* terbium tin germanide (TbSnGe) (Cmcm): DFT-r2SCAN plasma frequency along the a axis 5.5 eV, plasma energy ħω_p in the b direction 3.2 eV, c-axis plasma frequency 6.5 eV
* CuAu-type NiPt: DFT-PBEsol plasma frequency of the majority-spin carriers 4.9 eV, Fermi-level DOS of majority-spin electrons 0.30 per eV per atom, λ (majority spin) 0.13, majority-spin transport electron-phonon coupling constant 0.13, plasma frequency of the minority-spin carriers 5.2 eV, density of states at the Fermi energy in the minority spin channel 1.33 per eV per atom
* TmAgSn intermetallic (P6_3mc): DFT-r2SCAN plasma frequency along the a axis 2.3 eV, c-axis plasma frequency 1.4 eV
* niobium silicide (Nb2Si) (I4/mcm): DFT-r2SCAN plasma frequency along the a axis 2.8 eV, c-axis plasma frequency 4.0 eV
* GeSbTe3 (R3m): DFT-r2SCAN Drude plasma frequency 3.6 eV, ⟨v_F²⟩^(1/2) 0.57 ×10⁶ m/s, Fermi-level density of states g(EF) summed over spin 0.48 per eV per atom, total e–ph coupling constant 0.55, electron-phonon coupling parameter for transport 0.58, λtr-weighted median phonon energy 7.5 meV
* zirconium indium tin carbide (Zr4InSnC2) (P-6m2): PBEsol + spin-orbit coupling plasma frequency along the a axis 4.1 eV, c-axis plasma frequency 2.6 eV
* nickel palladium silicide (NiPd3Si4) (P2_1/m): DFT-r2SCAN Drude plasma frequency 5.1 eV, ⟨v_F²⟩^(1/2) 0.73 ×10⁶ m/s, Fermi-level density of states g(EF) summed over spin 0.26 per eV per atom, total e–ph coupling constant 0.35, electron-phonon coupling parameter for transport 0.39, λtr-weighted median phonon energy 16 meV
* MoRh2Zn intermetallic (P4/mmm): DFT-r2SCAN Drude plasma frequency 6.5 eV, ⟨v_F²⟩^(1/2) 0.63 ×10⁶ m/s, ħω_ln 17 meV, coupling-weighted RMS phonon energy 19 meV, electron-phonon coupling constant λ times mean square phonon energy 180 meV², median phonon energy weighted by α²F(ω)/ω 17 meV
* GeN3Ti4 (P6_3/mmc): DFT-r2SCAN Drude plasma frequency 4.3 eV, ⟨v_F²⟩^(1/2) 0.43 ×10⁶ m/s, Fermi-level density of states g(EF) summed over spin 0.43 per eV per atom, total e–ph coupling constant 0.55, electron-phonon coupling parameter for transport 0.59, λtr-weighted median phonon energy 30 meV
* C2Cl5Pr4 (Immm): DFT-r2SCAN Drude plasma frequency 2.0 eV, ⟨v_F²⟩^(1/2) 0.41 ×10⁶ m/s, Fermi-level density of states g(EF) summed over spin 0.21 per eV per atom, total e–ph coupling constant 0.42, electron-phonon coupling parameter for transport 0.62, λtr-weighted median phonon energy 8.1 meV
* PdAg2 intermetallic (C2/m): DFT-r2SCAN Drude plasma frequency 6.7 eV, ⟨v_F²⟩^(1/2) 1.00 ×10⁶ m/s, ħω_ln 14 meV, coupling-weighted RMS phonon energy 16 meV, electron-phonon coupling constant λ times mean square phonon energy 21 meV², median phonon energy weighted by α²F(ω)/ω 15 meV
* CrB-type YGe (Cmcm): DFT-r2SCAN Drude plasma frequency 3.9 eV, ⟨v_F²⟩^(1/2) 0.54 ×10⁶ m/s, ħω_ln 16 meV, coupling-weighted RMS phonon energy 18 meV, electron-phonon coupling constant λ times mean square phonon energy 100 meV², median phonon energy weighted by α²F(ω)/ω 17 meV
* barium tantalum oxide (Ba2TaO4) (I4/mmm): PBEsol + spin-orbit coupling Drude plasma frequency 3.3 eV, ⟨v_F²⟩^(1/2) 0.48 ×10⁶ m/s, Fermi-level density of states g(EF) summed over spin 0.28 per eV per atom, total e–ph coupling constant 0.37, electron-phonon coupling parameter for transport 0.38, λtr-weighted median phonon energy 27 meV
* MgPd6Bi intermetallic (P4/mmm): DFT-r2SCAN Drude plasma frequency 4.1 eV, ⟨v_F²⟩^(1/2) 0.41 ×10⁶ m/s, ħω_ln 9.5 meV, coupling-weighted RMS phonon energy 12 meV, electron-phonon coupling constant λ times mean square phonon energy 40 meV², median phonon energy weighted by α²F(ω)/ω 10 meV
* scandium hafnium boride (ScHfB4) (P6/mmm): DFT-r2SCAN Drude plasma frequency 5.5 eV, ⟨v_F²⟩^(1/2) 0.73 ×10⁶ m/s, Fermi-level density of states g(EF) summed over spin 0.21 per eV per atom, total e–ph coupling constant 0.27, electron-phonon coupling parameter for transport 0.29, λtr-weighted median phonon energy 62 meV
* BaNi2Ga intermetallic (R-3m): DFT-r2SCAN plasma frequency along the a axis 4.4 eV, c-axis plasma frequency 1.8 eV
* Ba3Pd2Zn2 intermetallic (Immm): DFT-r2SCAN Drude plasma frequency 3.1 eV, ⟨v_F²⟩^(1/2) 0.39 ×10⁶ m/s, Fermi-level density of states g(EF) summed over spin 0.73 per eV per atom, total e–ph coupling constant 0.49, electron-phonon coupling parameter for transport 0.49, λtr-weighted median phonon energy 7.7 meV
* yttrium cobalt aluminum germanide (Y2CoAl4Ge2) (I4/mmm): DFT-r2SCAN Drude plasma frequency 3.0 eV, ⟨v_F²⟩^(1/2) 0.57 ×10⁶ m/s, ħω_ln 20 meV, coupling-weighted RMS phonon energy 23 meV, electron-phonon coupling constant λ times mean square phonon energy 84 meV², median phonon energy weighted by α²F(ω)/ω 20 meV
* zirconium ruthenium antimonide (Zr6RuSb2) (P-62m): DFT-r2SCAN Drude plasma frequency 3.0 eV, ⟨v_F²⟩^(1/2) 0.28 ×10⁶ m/s, Fermi-level density of states g(EF) summed over spin 0.92 per eV per atom, total e–ph coupling constant 0.95, electron-phonon coupling parameter for transport 1.05, λtr-weighted median phonon energy 11 meV
* HfRh4Zn2In intermetallic (P4/mmm): PBEsol + spin-orbit coupling Drude plasma frequency 3.5 eV, ⟨v_F²⟩^(1/2) 0.62 ×10⁶ m/s, ħω_ln 15 meV, coupling-weighted RMS phonon energy 18 meV, electron-phonon coupling constant λ times mean square phonon energy 26 meV², median phonon energy weighted by α²F(ω)/ω 16 meV